First-principles data

Ba2BN2F (Pnma), p-type conduction
functional: r2SCAN + spin-orbit coupling
maximum PF/τ at 300 K with a Seebeck coefficient of at least 100 μV/K in magnitude: 9.5 ×10¹⁰ W/(m K² s)

NiMoO3 (Cmcm)
functional: r2SCAN+U
ΔHf: -1.71 eV per atom